| Compound | Symmetry | Functional | Result |
|---|---|---|---|
| As1 Li1 Ni1 O4 | Imma, orthorhombic | r2SCAN | volume of the unit cell 268.8 Å³; number of atoms in the cell 28; volume per atom 9.600 Å³ |
| tetragonal PdS | - | r2SCAN | volume of the unit cell (16 atoms) 278.1 Å³; volume per atom 17.38 Å³ |
| BaSrSi | F-43m | HSE06 | volume of the unit cell 481.5 Å³; number of formula units Z 4; volume per atom 40.12 Å³ |
| Al6P5As | P3m1 | r2SCAN | volume of the unit cell 250.4 Å³; number of formula units Z 1; volume per atom 20.86 Å³ |
| Mg1 Pb3 Se6 Sn2 | P3m1, trigonal | PBEsol | volume of the unit cell (12 atoms) 316.8 Å³ |
| pyrite-type RhSe2 | - | r2SCAN | volume of the unit cell 221.4 Å³; number of atoms in the cell 12 |
| ScGe3Te6 | P21/m | r2SCAN+rVV10 | volume of the unit cell (Z = 2) 583.8 Å³ |
| Cs2Ag3ZrF12 | R-3m | r2SCAN | volume of the unit cell (hexagonal axes, 54 atoms) 1029 Å³ |